First-principles data

- OsIrZn2 [P63/mmc]: DFT-r2SCAN unit cell volume (8 atoms) 111.1 Å³, volume per atom 13.89 Å³
- ordered Hf0.125Ti0.875NbC2 [P-1]: DFT-r2SCAN cell volume 347.5 Å³, number of atoms in the cell 32